First-principles data

| formula | space group | method | σSH (r2SCAN, spin ∥ spin current) [ħ/e S/cm] | spin-Hall conductivity (SHC) at the r²SCAN level [ħ/e S/cm] |
|---|---|---|---|---|
| Ga5Ir2Sc5 | Immm, No. 71 | r²SCAN, intrinsic part, bands filled at 300 K | 249 | -213 |